Computed values

Task: estimate the r2SCAN result for Sr4Pd2Ag3 [C2/m].
Answer: reflectance (λ = 450 nm) 40 %, reflectance (λ = 550 nm) 56 %, reflectance (λ = 633 nm) 63 % and reflectance (λ = 650 nm) 64 %

Task: estimate the HSE06 result for HfMnSb2 [#164].
Answer: calculated band gap 0.0 eV

Task: estimate the r2SCAN result for Au2Pd5Ni2 [#2].
Answer: net magnetization 0.27 T and degree of spin polarisation at the Fermi energy -53 %

Q: What does r2SCAN+rVV10 give for AlCsP2TeS6 [#5]?
A: The electron occupation of the 5p subshell per cesium atom is 6.0, the mean energy of the filled cesium 5p states measured from the valence band edge is -7.69 eV, the electron occupation of the 3p subshell per aluminum atom is 1.7, the electron occupation of the 3p subshell per phosphorus atom is 2.9, the electron occupation of the 5s subshell per tellurium atom is 1.8 and the mean energy of the filled tellurium 5s states measured from the valence band edge is -10.27 eV.